Simulation summary

K2TiSiO5 (C2/m), compare: mixture by PBE => bandgap (GGA-PBE) 3.69 eV
Rb2NiMnBr6 (Fm-3m), compare: mixture by PBE => bandgap (GGA-PBE) 0.45 eV